| Compound | Symmetry | System | Method | Remark | Result | measured |
|---|---|---|---|---|---|---|
| film of Ir (111) on MgO2H2 (0001) | - | - | r2SCAN+rVV10 | - | minimum interfacial distance 2.56 Å; interface dipole 1.22 eV | - |
| tetragonal RhPtCu6 | P4/mmm | - | DFT-r2SCAN | - | smallest copper–copper separation d_min 2.58 Å; nearest-neighbour bond length d(Rh–Cu) 2.58 Å; nearest-neighbour bond length d(Pt–Cu) 2.59 Å | - |
| HfZr2NiAg2Al3 | Amm2 | - | DFT-r2SCAN | - | wavelength of the reflectance dip 440 nm; minimum reflectance of the dip 46 % | - |
| YTiAs2 | R-3m | - | DFT-r2SCAN | - | electric field gradient (EFG) V_zz at arsenic nuclei -0.54 ×10²¹ V/m²; EFG asymmetry parameter η at the As site 0.00; unsigned quadrupole coupling constant (QCC) of As 4.03 MHz; highest As NQR frequency 2.01 MHz | - |
| trigonal Co3AlNi2 | P3m1 | - | r2SCAN+rVV10 | - | heat of formation -0.05 eV per atom | - |
| rhombohedral ZnGa4As4S | R3m | - | DFT-r2SCAN | signs depend on the cell's orientation | ionic contribution to the Pockels coefficient r33 -1.29 pm/V; ionic contribution to the Pockels coefficient r22 0.63 pm/V; ionic contribution to the Pockels coefficient r51 0.27 pm/V; ionic contribution to the Pockels coefficient r13 0.20 pm/V | - |
| Hf0.7Ta0.12Zr0.1La0.08Ox glass | - | - | r2SCAN+rVV10 | a learned potential made the glass | vibrational specific heat (harmonic, T = 500 K) 0.338 kJ/(kg K); vibrational specific heat (harmonic, T = 600 K) 0.349 kJ/(kg K) | - |
| rhombohedral Cs2NaMo3F12 | R-3m | - | r2SCAN+U | - | energy above the ground-state hull 20 meV/atom; D_calc 4.07 g/cm3 | - |
| orthorhombic RbK2GaAs2 | Ibam | - | r2SCAN+rVV10 | - | m_e* 0.16 m_0 | - |
| KLiSe | P4/nmm | (001) surface | DFT-r2SCAN | - | surface ionization energy 3.00 eV | - |
| tetragonal MgAl2Te4 | I-42m | 600 K | r2SCAN+rVV10 | - | single-grain lattice thermal conductivity κ_l (a axis, 100 nm grain) 3.2 W/(m K); single-grain lattice thermal conductivity κ_l (b axis, 100 nm grain) 3.2 W/(m K); κ_L ∥ c (within one 100 nm grain) 1.2 W/(m K) | - |
| trigonal GaAl2Bi3 | P3m1 | - | DFT-r2SCAN | - | average volume per atom 32.2 Å3/atom | - |
| triclinic CsPH | P1 | - | r2SCAN+rVV10 | - | hole effective mass m_h* at 17° from [010] 1.7 m_0; effective mass of holes in a direction inclined at 14° to [1−11] 4.9 m_0; effective mass of holes in a direction inclined at 20° to [10−1] 16 m_0 | - |
| tetragonal YBiV2O8 | I-4m2 | - | DFT-PBEsol | - | bulk modulus B_0 129 GPa | - |
| cubic CuCr5S8 | F-43m | - | DFT-r2SCAN | - | volume magnetization μ_0M 0.71 T; P(E_F) 100 % | - |
| triclinic Ag2PbPuCl8 | P-1 | - | r2SCAN+rVV10 | - | absolute value of the spin moment μ_S at the Pu site (SOC included) 3.81 μB; net spin moment μ_S from a spin-orbit calculation 3.85 μB per formula unit | - |
| Li7CuSi2 | Pnma | - | DFT-r2SCAN | - | modulus of rigidity 22.3 GPa; Young's modulus E 56.0 GPa; Poisson ratio (ν) 0.25; D_calc 1.87 g/cm3; K 37.9 GPa; universal anisotropy index A^U 1.8 | - |
| ZnTe | F-43m | - | r2SCAN+rVV10 | - | average linear thermal expansivity at T = 300 K 8.2 ppm/K; mean coefficient of linear thermal expansion from 300 to 1000 K 8.6 ppm/K; full-QHA average linear expansion coefficient α at 300 K 8.6 ppm/K; Grüneisen parameter γ at 300 K 0.90; thermal pressure coefficient γ_V at 300 K 1.3 MPa/K; ΔV_ZP/V_static 0.35 % of volume | linear thermal expansion coefficient = 8.2 10⁻⁶/K (300 K), Grüneisen parameter = 0.07 (zincblende, low-temperature limit, from thermal expansion) |
| monoclinic disodium selenate | P21/c | - | the Bethe-Salpeter equation (on r2SCAN's bands) | - | Bethe-Salpeter binding energy E_b of the first singlet exciton 1.379 eV; ΔE_ST 242.8 meV; splitting between the lowest singlet and the first non-dark singlet 66 meV | - |
| hexagonal Ti4GaC3 | P63/mmc | - | DFT-r2SCAN | - | CIE 1976 lightness 77; CIELAB a* 2; CIE b* 5; chroma (C*_ab) 5 | - |
| ZnCoPu2O8 | Cmmm | - | r2SCAN+U shifted to the HSE06 gap | - | optical absorption edge at 10 μm⁻¹ (direct transitions only) 1.99 eV; maximum theoretical PV efficiency for a 0.5-micrometer-thick absorber (direct absorption only) 21.7 % | - |
| monoclinic CuAg2Zn6 | C2/c | - | DFT-r2SCAN | - | average Bader charge of Cu -0.16 e; average Bader charge of Ag -0.29 e; average Bader charge of Zn 0.13 e | - |
| monoclinic SrRh2Sb2 | C2/m | - | DFT-r2SCAN | - | electric field gradient (EFG) V_zz at antimony nuclei 23.1 ×10²¹ V/m²; EFG asymmetry parameter η at the Sb site 0.12; unsigned quadrupole coupling constant (QCC) of Sb 304 MHz; highest Sb NQR frequency 90.9 MHz | - |
| tetragonal Zr5Ru4Au | P4/mmm | - | DFT-r2SCAN | - | density of states at the Fermi level 0.41 per eV per atom | - |